{"formula": "Sr2CdP2", "sg": "Cmc21", "xc": "r²SCAN+rVV10", "nearest neighbours (Cd–P) [Å]": 2.61, "nearest neighbours (Sr–P) [Å]": 2.98}
{"formula": "As2Cs2Zr", "sg": "Ibam, No. 72", "xc": "r²SCAN+rVV10", "nearest neighbours (Zr–As) [Å]": 2.62, "nearest neighbours (Cs–As) [Å]": 3.64}